First-principles data

r2SCAN+rVV10 run on GaSb3O6 (P-1) finished: volume of the conventional unit cell = 320.2 Å³, number of atoms in the cell = 20
r2SCAN run on orthorhombic TiCrBN (Cmcm) finished: conventional cell volume = 141.6 Å³, number of atoms in the cell = 16, volume per atom = 8.850 Å³
r2SCAN run on orthorhombic V3FeN (Cmcm) finished: conventional cell volume = 223.6 Å³, number of formula units Z = 4
PBE+D3 run on rock salt CsF (Fm-3m) finished: unit cell volume = 221.3 Å³, number of atoms in the cell = 8
r2SCAN run on rhombohedral KN3 (R-3m) finished: conventional cell volume (hexagonal axes, 12 atoms) = 243.1 Å³
r2SCAN run on orthorhombic YTi2Co2 (Fmmm) finished: unit cell volume (Z = 4) = 334.6 Å³
PBEsol run on WTa3C4 (Amm2) finished: conventional cell volume (Z = 2) = 215.3 Å³, volume per atom = 13.46 Å³
PBE run on orthorhombic Pb2SnS4 (Ama2) finished: volume of the conventional unit cell = 773.3 Å³, number of atoms in the cell = 28
SOGGA run on CsRb2YI6 (R3) finished: cell volume V (hexagonal axes, Z = 3) = 1550 Å³
r2SCAN run on trigonal Ga2Ge7 (P31m) finished: unit cell volume (18 atoms) = 414.5 Å³
r2SCAN run on hexagonal Sr3AuSi5 (P-62m) finished: conventional cell volume = 208.7 Å³, number of formula units Z = 1
r2SCAN+U+rVV10 run on BaFe2Cl8 (C2/c) finished: unit cell volume = 1318 Å³, number of formula units Z = 4
r2SCAN run on orthorhombic K2PdS2 (Cmc21) finished: conventional cell volume = 498.4 Å³, number of formula units Z = 4
SevenNet-0 (machine-learned potential) run on tetragonal HfAgGa2 (P4/mmm) finished: conventional cell volume = 71.06 Å³, number of formula units Z = 1
r2SCAN+rVV10 run on tetragonal FeCoPt2 (I4/mmm) finished: unit cell volume = 108.0 Å³, number of formula units Z = 2
PBEsol run on In2AlN2Sb (P3m1) finished: volume of the unit cell = 109.5 Å³, number of formula units Z = 1, volume per atom = 18.26 Å³